With PBE0, we obtain for Ga on Zr's site in monoclinic ZrO2 (space group P21/c) (remark: the host may rearrange around Ga_Zr(+1)) a charge-state transition level (+/0) referenced to the VBM of 0.86 eV.
Calculations on an O-site vacancy (VO) in CdI2-type NiO$_{2}$ with r2SCAN+rVV10 with HSE06 band edges yield a charge-state transition level (+/0) referenced to the VBM of 0.93 eV, a charge-state transition level (+/0) under the CBM of 1.55 eV, a charge-state transition level (0/-) referenced to the VBM of 1.79 eV and a charge-state transition level (0/-) under the CBM of 0.69 eV.
With DD-RSH-CAM, we obtain for C on O's site in B-type Sc2O3 (space group C2/m) (site 2a at 0 0 0) (remark: further charges may be stable) a charge-state transition level (4+/2+) referenced to the VBM of 2.75 eV, a charge-state transition level (4+/2+) under the CBM of 3.68 eV, a charge-state transition level (2+/+) referenced to the VBM of 3.40 eV, a charge-state transition level (2+/+) under the CBM of 3.02 eV, a charge-state transition level (+/-) referenced to the VBM of 3.48 eV and a charge-state transition level (+/-) under the CBM of 2.95 eV.
With HSE, we obtain for a Se antisite on the B site (SeB) in AgBSe$_{2}$ (space group I$\bar{4}$2d) a charge-state transition level (+/0) referenced to the VBM of 0.20 eV, a charge-state transition level (+/0) under the CBM of 2.42 eV, a charge-state transition level (0/-) referenced to the VBM of 0.92 eV, a charge-state transition level (0/-) under the CBM of 1.70 eV, a charge-state transition level (-/2-) referenced to the VBM of 1.77 eV and a charge-state transition level (-/2-) under the CBM of 0.85 eV.
With r2SCAN+rVV10 with HSE06 band edges, we obtain for interstitial H ($\mathrm{H_{i}}$) in Ba$_{4}$In$_{2}$Te$_{2}$Se$_{5}$ (space group P4/mbm) a charge-state transition level (+/-) referenced to the VBM of 1.84 eV and a charge-state transition level (+/-) under the CBM of 0.82 eV.
With r2SCAN with HSE06 band edges, we obtain for Ba on Zr's site in cubic BaZrO3 (space group Pm-3m) (remark: further charges may be stable) a charge-state transition level (0/2-) referenced to the VBM of 1.44 eV and a charge-state transition level (0/2-) under the CBM of 3.25 eV.
With r2SCAN with HSE06 band edges, we obtain for substitutional N on the O site (NO) in rhombohedral BaTiO$_{3}$ a charge-state transition level (3+/2+) referenced to the VBM of 1.48 eV, a charge-state transition level (3+/2+) under the CBM of 2.48 eV, a charge-state transition level (0/-) referenced to the VBM of 1.65 eV and a charge-state transition level (0/-) under the CBM of 2.31 eV.
Calculations on a Cu-site vacancy (VCu) in Cu$_{2}$InAlTe$_{4}$ (space group I$\bar{4}$2m) with HSE yield a charge-state transition level (0/-) referenced to the VBM of 0.05 eV and a charge-state transition level (0/-) under the CBM of 1.15 eV.
With r2SCAN with HSE06 band edges, we obtain for substitutional F on the O site ($\mathrm{F_{O}}$) in TaVO$_{5}$ (space group P2$_{1}$/c) (site 4e at 0.01 0.52 0.26) (remark: further charges may be stable) a charge-state transition level (+/0) referenced to the VBM of 3.16 eV and a charge-state transition level (+/0) under the CBM of 0.45 eV.
With HSE, we obtain for substitutional N on the S site (NS) in AsS (space group Pbcn) (site 8d at 0.11 0.39 0.54) a charge-state transition level (0/-) referenced to the VBM of 0.06 eV and a charge-state transition level (0/-) under the CBM of 1.15 eV.
With r2SCAN with HSE06 band edges, we obtain for substitutional Li on the Sr site (LiSr) in SrCaZnP$_{2}$ (space group Cmc2$_{1}$) a charge-state transition level (0/-) referenced to the VBM of 0.02 eV and a charge-state transition level (0/-) under the CBM of 0.98 eV.
With HSE, we obtain for electrons trapped by the film itself in amorphous Al$_{50}$N$_{50}$ (at.%) (mean over sites) (remark: this method failed its lab check in oxides; a learned potential made the glass) a charge-state transition level (0/-) referenced to the VBM of 3.32 eV, a charge-state transition level (0/-) under the CBM of 0.20 eV, a charge-state transition level (-/2-) referenced to the VBM of 3.10 eV, a charge-state transition level (-/2-) under the CBM of 0.42 eV, a charge-state transition level (0/2-) referenced to the VBM of 3.21 eV and a charge-state transition level (0/2-) under the CBM of 0.31 eV.